Calculated properties

| compound | symmetry | theory | result |
|---|---|---|---|
| BaCu2Ga | R-3m, #166 | r²SCAN | conventional cell volume (hexagonal axes, 12 atoms) 269.6 Å³ |
| face-centered cubic palladium | - | LDA | cell volume (4 atoms) 56.27 Å³ |
| Sr2Au3Ga | Pmm2 | r2SCAN+SOC | conventional cell volume 150.5 Å³; number of atoms in the cell 6; volume per atom 25.09 Å³ |
| body-centered tetragonal indium metal | - | PBEsol | volume of the unit cell (2 atoms) 50.55 Å³; volume per atom 25.27 Å³ |
| PbCdSe2 | P3m1, #156 | PET-MAD-S 1.6+D3(BJ) (machine-learned potential) | unit cell volume (Z = 1) 133.1 Å³ |
| Ba3Ni4Ga2 | C2/m | r²SCAN | cell volume V (18 atoms) 420.5 Å³; volume per atom 23.36 Å³ |
| RbFeInF6 | C2 | r2SCAN+U | cell volume V (18 atoms) 326.2 Å³ |
| RbBiGeS4 | P2_1/c, #14 | revPBE | volume of the conventional unit cell 913.4 Å³; number of atoms in the cell 28 |
| beta-tricalcium dinitride | - | r²SCAN | cell volume (hexagonal axes) 542.7 Å³; number of atoms in the cell 30 |
| Mg2ScRuO6 | P1, #1 | r²SCAN | cell volume 215.0 Å³; number of formula units Z 2; volume per atom 10.75 Å³ |
| AgCu2PS4 | I-42m | optPBE-vdW | cell volume V 307.7 Å³; number of atoms in the cell 16; volume per atom 19.23 Å³ |
| gold | Fm-3m, #225 | HSE06 | cell volume V (4 atoms) 70.50 Å³ |